First-principles data

| Formula | Space group | Case | Method | Remark | Result |
|---|---|---|---|---|---|
| orthorhombic NbAg3Se2S2 | Cmm2 | V_Se | DD-RSH-CAM | - | transition level above valence band (+1/0) 0.05 eV; transition level below conduction band (+1/0) 2.93 eV; transition level above valence band (0/-1) 2.73 eV; transition level below conduction band (0/-1) 0.25 eV |
| rhombohedral Sc2N | R-3m | - | DFT (r2SCAN) | - | mean interband ε2 from 800 to 2500 nm 18 |
| Sr4CaCdO6 | C2/m | - | DFT (PBEsol) | - | electron effective mass 0.38 m_e |
| rhombohedral NbTaLi2O6 | R3 | hole-type charge carriers | r2SCAN+SOC | - | Seebeck coefficient at 300 K (doping 1e+18 per cm³) 705 μV/K; Seebeck coefficient at 300 K (doping 1e+19 per cm³) 508 μV/K; Seebeck coefficient at 300 K (doping 1e+20 per cm³) 321 μV/K; Seebeck coefficient at 300 K (doping 1e+21 per cm³) 176 μV/K |
| orthorhombic Al3Pd5La2 | Ibam | - | DFT (r2SCAN) | - | calculated band gap 0.00 eV |
| Zr6IrZn | R-3 | - | DFT (r2SCAN) | - | mean Bader basin volume (Zr) 18.4 Å³; mean Bader basin volume (Ir) 30.2 Å³; mean Bader basin volume (Zn) 23.2 Å³ |
| film of BiPO4(0001) on MoSe2(0001) | - | - | r2SCAN+rVV10 with HSE06 band edges | - | valence offset (film less substrate) -1.95 eV; conduction offset (film less substrate) 1.74 eV |
| cubic Ru7U4B6 | Im-3m | - | DFT (r2SCAN) | - | density 12.50 g/cm³; energy above competing phases 213 meV/atom; cohesive energy 6.37 eV/atom; states at Fermi level 0.50 per eV per atom |
| Th6Si2PTe3 | C2/m | - | r2SCAN+rVV10 | - | volume 29.1 Å³/atom |
| chalcopyrite-type LiPN2 | - | - | a model fitted to full electron-phonon transport (PBEsol, on bands fitted to HSE06's) | - | best power factor with electrons, as a mean over directions, by a model fitted to full matrix elements 9.8 μW/(cm K²) |
| tetragonal RhNiYGe2 | I-4m2 | - | DFT (r2SCAN) | - | field gradient Vzz (Y) -1.32 ×10²¹ V/m²; field gradient's asymmetry (Y) 0.00; field gradient Vzz (Ni) -1.96 ×10²¹ V/m²; field gradient's asymmetry (Ni) 0.00; quadrupole coupling size (Ni) 7.67 MHz; highest NQR line (Ni) 3.84 MHz |
| LaFCl2 | R3m | - | r2SCAN+D3(BJ) | - | hole mass (harmonic mean over directions) 1.141 m_e |
| orthorhombic MnTa3 | Cmmm | - | PBEsol+DMFT | - | largest lasting moment of a d shell in the paramagnet 0.501 μB; largest instantaneous moment of a d shell 2.061 μB; mass enhancement of the quasiparticles 1.212 |
| Pb4CdSTe4 | R-3m | -0.8% biaxial strain in the (0001) plane | GW (G₀W₀@r2SCAN) | - | calculated smallest direct gap 1.098 eV |
| rhombohedral InSiTe | R-3m | Br_Te | hybrid DFT (HSE06) | - | transition level above valence band (+1/0) 0.88 eV; transition level below conduction band (+1/0) 0.02 eV |
| monoclinic Fe5Ge3 | C2/c | - | DFT (r2SCAN) | - | mean Bader charge (Fe) 0.19 e; mean Bader charge (Ge) -0.31 e |
| trigonal Cu2RhMg3 | P-3m1 | - | DFT (r2SCAN) | - | plasma frequency 6.76 eV; rms Fermi velocity 8.36 ×10⁵ m/s; resistivity times mean free path 9.18 ×10⁻¹⁶ Ω m²; lowest plasma frequency 6.75 eV; highest plasma frequency 6.79 eV; resistivity times mean free path along best axis 9.17 ×10⁻¹⁶ Ω m² |
| monoclinic TaZn4PN6 | Cm | - | MACE-MPA-0 (machine-learned potential) | - | volume 11.9 Å³/atom |
| single-layer ZrSe2 on a Pt(111) electrode | - | - | r2SCAN+rVV10 | the sheet didn't stay whole | unrelaxed work of separation 1.37 J/m²; spacing 2.41 Å; work function of the contact 5.83 eV; change of vacuum level on adding the sheet -0.710 eV |
| orthorhombic MnMoHf | Imma | - | DFT (r2SCAN) | - | bulk modulus 164 GPa |
| cubic ZnAg2Br4 | Fd-3m | - | DFT (r2SCAN) | - | formation energy -0.69 eV/atom |
| tetragonal Ni2MgO3 | I4/mmm | - | DFT (r2SCAN) | - | density 5.76 g/cm³; energy above competing phases 20 meV/atom |
| monoclinic Hf3As4 | C2/m | - | PET-MAD-S 1.6 (machine-learned potential) | - | volume 21.5 Å³/atom |
| rhombohedral Fe3NiLi3O8 | R-3m | - | r2SCAN+U | - | field gradient Vzz (Li) 0.047 ×10²¹ V/m²; field gradient's asymmetry (Li) 0.81; quadrupole coupling size (Li) 0.046 MHz; highest NQR line (Li) 0.025 MHz; field gradient Vzz (Ni) -1.50 ×10²¹ V/m²; field gradient's asymmetry (Ni) 0.00 |
| Hf4CoAg | P4/mmm | - | SevenNet-l3i5 (machine-learned potential) | - | lowest optical phonon at the zone centre (negative if imaginary) 31.50 cm⁻¹ |
| trigonal CrSrLiF6 | P312 | - | r2SCAN+U | - | Curie temperature 0.38 K; mean field temperature 0.49 K; Curie Weiss temperature 0.49 K; magnon bandwidth 0.12 meV; spin wave stiffness 0.40 meV Å²; exchange stiffness 0.00 pJ/m |
| orthorhombic Zr3CAs | Cmcm | (110) slab, 6.6 Å thin film | DFT (r2SCAN) | - | work function 3.27 eV |
| cubic Ir4MgY | F-43m | - | DFT (r2SCAN) | - | permittivity at 633 nm (ε1) -12; permittivity at 633 nm (ε2) 44 |
| orthorhombic Ga5Pd5Sr2 | Pmmm | - | DFT (r2SCAN) | - | plasma frequency 4.53 eV; rms Fermi velocity 5.90 ×10⁵ m/s; resistivity times mean free path 16.2 ×10⁻¹⁶ Ω m²; lowest plasma frequency 3.93 eV; highest plasma frequency 5.22 eV; resistivity times mean free path along best axis 13.3 ×10⁻¹⁶ Ω m² |
| monoclinic PtNi6B3 | P21/m | - | DFT (r2SCAN) | - | states at the Fermi level per eV per atom of its element (Ni 3d) 0.53; states at the Fermi level per eV per atom of its element (Pt 5d) 0.46; states at the Fermi level per eV per atom of its element (B 2p) 0.21 |
| Rb2KInBr4 | P2/m | - | hybrid DFT (HSE06) | - | calculated band gap 3.88 eV |
| CoSn-type iron monostannide | - | - | DFT (r2SCAN) | - | rms displacement at 298 K (Fe, c) 0.075 Å; rms displacement at 298 K (Fe, perpendicular to c) 0.075 Å; rms displacement at 298 K (Sn, c) 0.092 Å; rms displacement at 298 K (Sn, perpendicular to c) 0.083 Å |